First-principles data

Q: What does HISS+SOC give for SnNi₂La₂SiAs₂ in #99 (+1% (001) biaxial strain)?
A: The density of states within about 0.2 eV of the Fermi energy is 0.436 states/eV per atom.

Task: estimate the MS1 result for Ga₅ZnHf₂ in #65.
Answer: density of states within about 0.2 eV of the Fermi energy 0.420 states/eV per atom

Q: What does DFT (PBEsol) give for C15 Cr₂Nb in #227 (uniaxially strained by -0.8% along [001])?
A: The density of states within about 0.2 eV of the Fermi energy is 1.159 states/eV per atom, the strain energy is 0.425 meV per atom and the σ_uniaxial (tensile > 0) is -1.254 GPa.

Task: estimate the HSEsol result for 3R-NbS2 in R3m (at 4 GPa).
Answer: density of states within about 0.2 eV of the Fermi energy 0.648 states/eV per atom and average Fermi velocity 3.333 10⁵ m/s

Q: What does hybrid DFT (HSE06) give for BaAuCu in P-6m2?
A: The density of states within about 0.2 eV of the Fermi energy is 0.371 states/eV per atom, the average Fermi velocity is 5.520 10⁵ m/s, the Voigt–Reuss–Hill shear modulus is 18.88 GPa, the VRH Young's modulus is 49.34 GPa, the elastic stiffness c11 is 75.45 GPa and the elastic stiffness c12 is 40.53 GPa.

Q: What does N12 give for Zn₃La₂Sc in #123?
A: The density of states within about 0.2 eV of the Fermi energy is 1.121 states/eV per atom.

Q: What does AM05 give for Sc2Zr2FeRuCo2 in I4mm?
A: The density of states within about 0.2 eV of the Fermi energy is 0.421 states/eV per atom.

Task: estimate the DFT (r2SCAN) result for PbCdAgCuSe₂Te₂ in #1.
Answer: density of states within about 0.2 eV of the Fermi energy 0.208 states/eV per atom

Q: What does r2SCAN-L give for Ga₃NiPt₂Zr₃ in #189?
A: The density of states within about 0.2 eV of the Fermi energy is 0.258 states/eV per atom.

Q: What does PBEsol+U give for Gd₂B₃C₂ in #65 (uniaxially strained by +1.5% along [001])?
A: The density of states within about 0.2 eV of the Fermi energy is 0.287 states/eV per atom, the spin polarisation near the Fermi level is -3.39 % and the maximum spin magnetic moment on a single atom is 6.921 Bohr magnetons.

Task: estimate the MS-B86bl result for Cu₄AuHf in #216 (P = 4 GPa).
Answer: density of states within about 0.2 eV of the Fermi energy 0.511 states/eV per atom

Task: estimate the WC result for Mo₄TaZr in #65 (+3.6% [010]/[001] shear strain).
Answer: density of states within about 0.2 eV of the Fermi energy 0.548 states/eV per atom